Simulation summary

According to DFT-r2SCAN, Ag4 Cu1 Y5 (P4/mmm) has a states at the Fermi level per eV per atom of its element (Y 4d) of 0.75, a states at the Fermi level per eV per atom of its element (Cu 3d) of 0.098 and a states at the Fermi level per eV per atom of its element (Ag 4d) of 0.053.
At the GFN1-xTB (tight binding) level, brookite TiO2 (Pbca) (+6.75% shear strain between [100] and [001]) shows a lowest optical phonon at the zone centre (negative if imaginary) of 84.95 cm⁻¹.
At the DFT-PBEsol level, SrPbSSe (R3m) (on the lattice of SrCaSSe) shows an elastic constant C33 of 96.04 GPa, an elastic constant C44 of 56.78 GPa, a Poisson's ratio (Hill average) of 0.298, a longitudinal speed of sound in a polycrystal of 4.191 km/s, a transverse speed of sound in a polycrystal of 2.249 km/s and an elastic Debye temperature of 252.4 K.
At the DFT-HSE06 level, Cs2NpO2S2 (C2/m) shows a calculated band gap of 2.16 eV.
At the r²SCAN+U level, Nd2Co(SO4)2(TeO3)2 (P-1) shows an isochoric specific heat at 298 K of 0.418 J/(g K).
At the DFT-HSE06 level, the Na interstitial in Ga1 In1 O4 Zn1 (R3m) shows a transition level above valence band (+1/0) of 3.01 eV and a transition level below conduction band (+1/0) of 0.03 eV.
At the DFT-r2SCAN level, BaSrZn2O2Te2 (P3m1) shows a quadrupole coupling size (Sr) of 67.5 MHz and a highest NQR line (Sr) of 11.3 MHz.
At the r²SCAN+SOC level, Ge-site As (site 1 of 2) in C1 Ge3 Si4 (P-4m2) (substitution level 1/12) (remark: doubtful: it includes the strain energy of another functional's geometry) shows a substitution energy of 0.04 eV.
According to DFT-r2SCAN, Ir3 Pd13 Sb16 (P2/m) has a magnetic moment of 0.00 μB/atom.
At the r²SCAN+rVV10 level, CoSi2(110) on top of ZrPtGe(100) shows a work of separation of 3.85 J/m², a shortest distance across of 2.42 Å and a contact potential of 1.37 eV.
According to DFT-r2SCAN, Ca3 Rh2 Sn7 (Cmmm) has a resistivity times mean free path along worst axis of 42.4 ×10⁻¹⁶ Ω m².
At the r²SCAN shifted to the HSE06 gap level, AlCm3S6 (Cmc21) shows a refractive index at 589 nm (along a) of 2.61, a refractive index at 589 nm (along b) of 2.54 and a refractive index at 589 nm (along c) of 2.59.
According to DFT-HSE06, Mn2AlGe (I4mm) (on the lattice of Mn2GaGe) (remark: doubtful: it relaxed to a cell whose proportions differ from the given one's by over 8%) has a calculated band gap of 0.00 eV.
At the DFT-HSE06 level, Ba3Pb(SO4)4 (Pm) shows a calculated band gap of 6.58 eV.
At the DFT-r2SCAN level, YAu2Zn2 (I4/mmm) shows a formation energy of -0.60 eV/atom.
According to r²SCAN+rVV10 and r²SCAN, Ca3TeSe2 (P-3m1) has a mean longitudinal polar phonon of 31 meV.